Computed values

Nb$_6$MnAl$_2$ (space group P-62m) / r²SCAN + SOC / m$_L$(Mn) with spins along the a direction 0.002 μB
Ti$_3$FeRh$_2$Al$_3$ (space group P-62m) / r²SCAN + SOC / orbital magnetic moment of titanium with spins along [210] -0.003 μB / Ti orbital magnetic moment (spin quantization axis along c) -0.001 μB
Ir2CoSi (space group Cmcm) / r²SCAN + SOC / Co orbital magnetic moment (spin quantization axis along c) 0.086 μB
MnCoSi (space group P-62m) / r²SCAN + SOC / m$_L$(Co) with spins along the a direction 0.040 μB
NiRhPd$_{14}$ (space group Amm2) / r²SCAN + SOC / orbital magnetic moment of nickel with spins along the b axis 0.084 μB / orbital magnetic moment of rhodium with spins along the b axis 0.088 μB / Ni orbital magnetic moment (spin quantization axis along c) 0.077 μB / Rh orbital magnetic moment (spin quantization axis along c) 0.087 μB
TaCo$_2$Ni (space group I-4m2) / r²SCAN + SOC / Ni orbital magnetic moment (spin quantization axis along c) -0.007 μB
TiRhIr$_2$Al$_4$ (space group R-3m) / r²SCAN + SOC / m$_L$(Ir) with spins along the a direction 0.001 μB
BaCuMnSe$_3$ (space group Cmcm) / r²SCAN + SOC / Cu orbital magnetic moment (spin quantization axis along c) 0.007 μB / m$_L$(Cu) with spins along the a direction 0.000 μB
MnCrF$_5$ (space group C2/c) / r²SCAN + SOC / orbital magnetic moment of chromium with spins along the b axis -0.027 μB
Mn$_3$Zn (space group P4/mmm) / r²SCAN + SOC / Zn orbital magnetic moment (spin quantization axis along c) -0.002 μB / m$_L$(Zn) with spins along the a direction -0.001 μB
Zr$_2$VAg (space group P4/mmm) / r²SCAN + SOC / V orbital magnetic moment (spin quantization axis along c) -0.044 μB / m$_L$(V) with spins along the a direction -0.036 μB
Ti$_2$Ni$_3$Rh$_3$ (space group Pmmm) / r²SCAN + SOC / m$_L$(Ti) with spins along the a direction -0.004 μB
La2Mg4CoPd (space group Amm2) / r²SCAN + SOC / Co orbital magnetic moment (spin quantization axis along c) 0.069 μB / Pd orbital magnetic moment (spin quantization axis along c) 0.002 μB
Y$_2$FeIr$_4$P$_3$ (space group P-4m2) / r²SCAN + SOC / m$_L$(Y) with spins along the a direction -0.001 μB / m$_L$(Fe) with spins along the a direction 0.097 μB
CrCuAl$_2$ (space group P4/mmm) / r²SCAN + SOC / Cu orbital magnetic moment (spin quantization axis along c) 0.006 μB / m$_L$(Cu) with spins along the a direction 0.006 μB
Co$_2$ZrGe (space group Fm-3m) / r²SCAN + SOC / m$_L$(Co) with spins along the a direction 0.035 μB / m$_L$(Zr) with spins along the a direction -0.006 μB
PtK2RbO4 (space group I-4m2) / r²SCAN + SOC / m$_L$(O) with spins along the a direction 0.002 μB
V$_{12}$CrSi$_3$ (space group Pmmm) / r²SCAN + SOC / orbital magnetic moment of chromium with spins along the b axis -0.013 μB / Cr orbital magnetic moment (spin quantization axis along c) -0.012 μB
CaVF$_4$ (space group I4$_1$md) / r²SCAN + SOC / V orbital magnetic moment (spin quantization axis along c) -0.027 μB / orbital magnetic moment of vanadium with spins along [1 −1 0] -0.027 μB
Zr$_4$FeIr (space group I422) / r²SCAN + SOC / Ir orbital magnetic moment (spin quantization axis along c) -0.001 μB / m$_L$(Fe) with spins along the a direction 0.049 μB
Co$_5$PdSe$_8$ (space group F-43m) / r²SCAN + SOC / m$_L$(Pd) with spins along the a direction 0.017 μB
VRhPt2 (space group P4/mmm) / r²SCAN + SOC / V orbital magnetic moment (spin quantization axis along c) -0.029 μB
Y$_2$Co$_3$Al (space group P6$_3$/mmc) / r²SCAN + SOC / Co orbital magnetic moment (spin quantization axis along c) 0.081 μB / m$_L$(Co) with spins along the a direction 0.079 μB
MnNi2Pd6 (space group C2/m) / r²SCAN + SOC / orbital magnetic moment of nickel with spins along the b axis 0.073 μB
BaCoWO$_6$ (space group C2) / r²SCAN + SOC / Co orbital moment for magnetization along [−0.72 0 1] 0.025 μB / Co orbital moment for magnetization along [1 0 0.58] 0.024 μB
CuMnIrS$_4$ (space group Imma) / r²SCAN + SOC / m$_L$(Cu) with spins along the a direction 0.003 μB / m$_L$(Ir) with spins along the a direction 0.005 μB / orbital magnetic moment of copper with spins along the b axis 0.006 μB
Sc2Mn3Ni (space group C2/m) / r²SCAN + SOC / orbital magnetic moment of nickel with spins along the b axis 0.009 μB
ZrFeIr (space group Imma) / r²SCAN + SOC / m$_L$(Fe) with spins along the a direction 0.100 μB
Zr$_3$Mn$_2$Pd (space group P4/mmm) / r²SCAN + SOC / Pd orbital magnetic moment (spin quantization axis along c) 0.003 μB / m$_L$(Pd) with spins along the a direction 0.008 μB
ZrTa2Mn3 (space group P4/mmm) / r²SCAN + SOC / Zr orbital magnetic moment (spin quantization axis along c) -0.002 μB / Ta orbital magnetic moment (spin quantization axis along c) -0.007 μB / m$_L$(Ta) with spins along the a direction -0.007 μB
KNaVSe$_3$ (space group C2/c) / r²SCAN + SOC / orbital magnetic moment of vanadium with spins along the b axis -0.001 μB / V orbital moment for magnetization along [0.77 0 1] -0.022 μB
Na5CoO2Te (space group P4/mmm) / r²SCAN + SOC / Co orbital magnetic moment (spin quantization axis along c) 0.011 μB / m$_L$(Co) with spins along the a direction 0.067 μB